Computed values

When zinc-blende InP (F-43m) (-0.5% biaxial strain in the (001) plane) is calculated with MACE-MPA-0 (machine-learned potential), the elastic strain energy is 0.336 meV atom⁻¹ and the average in-plane stress (tensile positive) is -0.406 GPa.
We ran GGA-PBE on tetragonal barium copper selenide (BaCu₂Se₂) (I4/mmm, #139) (-1.5% biaxial strain in the (001) plane) and found that its elastic strain energy is 3.058 meV atom⁻¹ and its average in-plane stress (tensile positive) is -1.462 GPa.
We ran GGA-PBE on hexagonal tin germanide (SnGe₂) (P-6m2, #187) (+2% biaxial strain in the (0001) plane) and found that its elastic strain energy is 7.283 meV atom⁻¹ and its average in-plane stress (tensile positive) is 2.144 GPa.
When Mn6ZnSnC2 (P4/mmm) (+3.6% uniaxial strain along [100]) is calculated with MACE-MPA-0 (machine-learned potential), the elastic strain energy is 9.501 meV atom⁻¹ and the σ_uniaxial (tensile > 0) is 6.982 GPa.
We ran WC on zinc blende ZnSe (F-43m, #216) (+1% biaxial strain in the (110) plane) and found that its elastic strain energy is 1.378 meV atom⁻¹ and its average in-plane stress (tensile positive) is 1.202 GPa.
When orthorhombic Sn₂SiGeO₈ (Immm, #71) (-0.75% biaxial strain in the (001) plane) is calculated with rigid-ion Morse (force field), the elastic strain energy is 2.499 meV atom⁻¹ and the average in-plane stress (tensile positive) is -5.232 GPa.
We ran GGA-PBEsol on AlB2N3 (I-4m2) (+1% biaxial strain in the (100) plane, other dimensions held) and found that its elastic strain energy is 3.517 meV atom⁻¹ and its average in-plane stress (tensile positive) is 7.754 GPa.
We ran r2SCAN meta-GGA on 3C-silicon carbide (F-43m, #216) (+2% uniaxial strain along [001]) and found that its elastic strain energy is 4.519 meV atom⁻¹ and its σ_uniaxial (tensile > 0) is 7.181 GPa.
When 2H-barium cobaltite (P6₃/mmc, #194) (+2% biaxial strain in the (0001) plane) is calculated with PET-OMat-S (machine-learned potential), the elastic strain energy is 6.761 meV atom⁻¹ and the average in-plane stress (tensile positive) is 3.910 GPa.
When cubic BAs (F-43m) (+2.4% biaxial strain in the (110) plane, other dimensions held) is calculated with GFN1-xTB (tight binding), the elastic strain energy is 17.87 meV atom⁻¹ and the average in-plane stress (tensile positive) is 8.626 GPa.
We ran PET-OMat-S (machine-learned potential) on orthorhombic Nb₂CuAl intermetallic (Pmmm, #47) (-0.5% biaxial strain in the (001) plane) and found that its elastic strain energy is 0.628 meV atom⁻¹ and its average in-plane stress (tensile positive) is -1.170 GPa.
We ran PET-OMat-S (machine-learned potential) on face-centered cubic palladium (+0.75% biaxial strain in the (001) plane) and found that its elastic strain energy is 0.414 meV atom⁻¹ and its average in-plane stress (tensile positive) is 0.561 GPa.
When wurtzite ZnO (P63mc) (+2.25% biaxial strain in the (0001) plane) is calculated with PET-OMat-S+D3(BJ) (machine-learned potential), the elastic strain energy is 7.658 meV atom⁻¹ and the average in-plane stress (tensile positive) is 4.399 GPa.
When monoclinic ScInSi₂O₇ (C2, #5) (+4.5% shear strain between [010] and [001]) is calculated with SevenNet-0 (machine-learned potential), the elastic strain energy is 6.128 meV atom⁻¹ and the shear stress σs is 3.601 GPa.
We ran r2SCAN meta-GGA on zinc blende gallium arsenide (-2.4% uniaxial strain along [110]) and found that its elastic strain energy is 5.134 meV atom⁻¹ and its σ_uniaxial (tensile > 0) is -3.092 GPa.
We ran GGA-PBEsol on trigonal Al₃As₂Sb (P3m1, #156) (-1.5% biaxial strain in the (11-20) plane) and found that its elastic strain energy is 4.742 meV atom⁻¹ and its average in-plane stress (tensile positive) is -2.034 GPa.